First-principles data

cubic perovskite rubidium calcium hydride | r2SCAN+rVV10 | net moment per formula unit 0.00 μB
NaTl2ScF6 in Fm-3m | r2SCAN0 | total spin moment 0.00 μB/formula unit
intermetallic Ti5Zn4Al in P4/mmm | PBEsol | magnetic moment 0.00 μB/formula unit
intermetallic FeBi2 in I4/mcm | HISS (remark: other calculations of this phase find no net moment) | magnetic moment 3.15 μB per formula unit
NaGe3O in R-3m | r2SCAN+rVV10 | total spin moment per formula unit 0.00 μB
thulium nickel germanide TmNi2Ge2 in I4/mmm | r2SCAN (remark: 4f moments left out) | M_tot per f.u. 0.00 μB
bismuth cobalt iron oxide Bi2CoFeO6 in P4mm | r2SCANh | net magnetic moment 1.0 μB/formula unit
intermetallic MgTiRh2 in Fm-3m | r2SCAN | magnetic moment 0.00 μB/formula unit